First-principles data

| compound | space group | method | remark | result |
|---|---|---|---|---|
| trigonal AlSnIrO<sub>6</sub> | P-31c, No. 163 | DFT (r2SCAN) | - | energy above hull (E<sub>hull</sub>) 84 meV/atom; atomization energy per atom 5.24 eV atom⁻¹; ρ<sub>calc</sub> 7.64 g cm⁻³; ΔE<sub>f</sub> with SOC -1.804 eV atom⁻¹ |
| tetragonal Rb<sub>2</sub>RuBrCl<sub>5</sub> | I4mm, No. 107 | r2SCAN+rVV10 | - | energy above hull (E<sub>hull</sub>) 3 meV/atom; atomization energy per atom 3.33 eV atom⁻¹; ρ<sub>calc</sub> 3.61 g cm⁻³ |
| tetragonal Cu<sub>2</sub>MgO<sub>4</sub> | I4<sub>1</sub>/a, No. 88 | DFT (r2SCAN) | - | energy above hull (E<sub>hull</sub>) 12 meV/atom; atomization energy per atom 4.27 eV atom⁻¹; ρ<sub>calc</sub> 5.33 g cm⁻³ |
| monoclinic HgIF | P2<sub>1</sub>/m, No. 11 | r2SCAN+rVV10 | - | energy above hull (E<sub>hull</sub>) 16 meV/atom; atomization energy per atom 2.01 eV atom⁻¹; ρ<sub>calc</sub> 7.51 g cm⁻³; ΔE<sub>f</sub> with SOC -0.968 eV atom⁻¹ |
| monoclinic Ba<sub>4</sub>Bi<sub>6</sub>Se<sub>13</sub> | P2<sub>1</sub>/m, No. 11 | r2SCAN+rVV10 | - | energy above hull (E<sub>hull</sub>) 0.0 meV/atom; atomization energy per atom 3.74 eV atom⁻¹; ρ<sub>calc</sub> 6.64 g cm⁻³; ΔE<sub>f</sub> with SOC -1.088 eV atom⁻¹ |
| triclinic AgZnF<sub>5</sub> | P-1, No. 2 | DFT (r2SCAN) | - | energy above hull (E<sub>hull</sub>) 46 meV/atom; atomization energy per atom 2.99 eV atom⁻¹; ρ<sub>calc</sub> 4.24 g cm⁻³ |
| tetragonal NaAcCd<sub>2</sub>O<sub>4</sub> | I4/mmm, No. 139 | DFT (r2SCAN) | - | energy above hull (E<sub>hull</sub>) 61 meV/atom; atomization energy per atom 4.23 eV atom⁻¹; ρ<sub>calc</sub> 7.63 g cm⁻³; ΔE<sub>f</sub> with SOC -1.965 eV atom⁻¹ |
| triclinic C<sub>15</sub>H<sub>12</sub>N<sub>4</sub>O<sub>4</sub>S | P-1, No. 2 | r2SCAN+rVV10 | - | energy above hull (E<sub>hull</sub>) 317 meV/atom; atomization energy per atom 5.05 eV atom⁻¹; ρ<sub>calc</sub> 1.58 g cm⁻³ |
| TlNiRuCl6 | P312 | r2SCAN+U+rVV10 | - | energy above hull (E<sub>hull</sub>) 56 meV/atom; ρ<sub>calc</sub> 4.13 g cm⁻³; ΔE<sub>f</sub> with SOC -0.885 eV atom⁻¹ |
| rhombohedral KPmSe<sub>2</sub> | R-3m, No. 166 | r2SCAN+rVV10 | 4f levels left out | energy above hull (E<sub>hull</sub>) 0.0 meV/atom; ρ<sub>calc</sub> 4.73 g cm⁻³ |
| Li6TeO6 | R-3 | DFT (r2SCAN) | - | energy above hull (E<sub>hull</sub>) 0.0 meV/atom; atomization energy per atom 4.17 eV atom⁻¹; ρ<sub>calc</sub> 3.52 g cm⁻³; ΔE<sub>f</sub> with SOC -1.956 eV atom⁻¹ |
| natisite-type Li<sub>2</sub>TiSiO<sub>5</sub> | - | DFT (r2SCAN) | - | energy above hull (E<sub>hull</sub>) 0.0 meV/atom; atomization energy per atom 5.92 eV atom⁻¹; ρ<sub>calc</sub> 3.11 g cm⁻³ |
| Cs2RbUBr8 | P2/m | r2SCAN+rVV10 | - | energy above hull (E<sub>hull</sub>) 100 meV/atom; atomization energy per atom 3.37 eV atom⁻¹; ρ<sub>calc</sub> 4.04 g cm⁻³; ΔE<sub>f</sub> with SOC -1.688 eV atom⁻¹ |
| monoclinic Sr<sub>2</sub>Y<sub>4</sub>Cu<sub>2</sub>Fe<sub>2</sub>O<sub>13</sub> | C2/c, No. 15 | r2SCAN+U | - | energy above hull (E<sub>hull</sub>) 3 meV/atom; ρ<sub>calc</sub> 5.52 g cm⁻³ |
| Rb3Tl3AgCl8 | C2/m | r2SCAN+rVV10 | - | energy above hull (E<sub>hull</sub>) 99 meV/atom; atomization energy per atom 3.01 eV atom⁻¹; ρ<sub>calc</sub> 4.06 g cm⁻³; ΔE<sub>f</sub> with SOC -1.429 eV atom⁻¹ |
| YCrWO6 | P-31c | r2SCAN+U | - | energy above hull (E<sub>hull</sub>) 36 meV/atom; ρ<sub>calc</sub> 6.38 g cm⁻³ |
| monoclinic CsAlTe<sub>2</sub> | C2/c, No. 15 | r2SCAN+rVV10 | - | energy above hull (E<sub>hull</sub>) 0.0 meV/atom; atomization energy per atom 3.38 eV atom⁻¹; ρ<sub>calc</sub> 4.31 g cm⁻³; ΔE<sub>f</sub> with SOC -0.993 eV atom⁻¹ |
| TlUO3F | P21/m | DFT (r2SCAN) | - | energy above hull (E<sub>hull</sub>) 0.0 meV/atom; atomization energy per atom 5.67 eV atom⁻¹; ρ<sub>calc</sub> 8.49 g cm⁻³; ΔE<sub>f</sub> with SOC -2.833 eV atom⁻¹ |
| K2CuVTe4 | Fddd | r2SCAN+rVV10 | - | energy above hull (E<sub>hull</sub>) 21 meV/atom; atomization energy per atom 3.31 eV atom⁻¹; ρ<sub>calc</sub> 4.49 g cm⁻³; ΔE<sub>f</sub> with SOC -0.692 eV atom⁻¹ |
| trigonal ScInSnI<sub>6</sub> | P312, No. 149 | r2SCAN+rVV10 | - | energy above hull (E<sub>hull</sub>) 40 meV/atom; atomization energy per atom 3.01 eV atom⁻¹; ρ<sub>calc</sub> 4.61 g cm⁻³; ΔE<sub>f</sub> with SOC -0.870 eV atom⁻¹ |
| C7H5ClO2Ru | P21/c | r2SCAN+rVV10 | - | energy above hull (E<sub>hull</sub>) 228 meV/atom; atomization energy per atom 5.24 eV atom⁻¹; ρ<sub>calc</sub> 2.18 g cm⁻³ |
| orthorhombic Rb<sub>5</sub>As<sub>2</sub>Br<sub>2</sub> | Cmce, No. 64 | r2SCAN+rVV10 | - | energy above hull (E<sub>hull</sub>) 10 meV/atom; atomization energy per atom 2.64 eV atom⁻¹; ρ<sub>calc</sub> 3.65 g cm⁻³ |
| monoclinic NdSbO<sub>4</sub> | P2<sub>1</sub>/c, No. 14 | DFT (r2SCAN) | 4f levels left out | energy above hull (E<sub>hull</sub>) 0.0 meV/atom; ρ<sub>calc</sub> 6.85 g cm⁻³; ΔE<sub>f</sub> with SOC -2.543 eV atom⁻¹ |
| trigonal ordered SnI<sub>1.5</sub>Br<sub>0.5</sub> | P-3m1, No. 164 | r2SCAN+rVV10 | - | energy above hull (E<sub>hull</sub>) 25 meV/atom; atomization energy per atom 2.71 eV atom⁻¹; ρ<sub>calc</sub> 4.92 g cm⁻³; ΔE<sub>f</sub> with SOC -0.564 eV atom⁻¹ |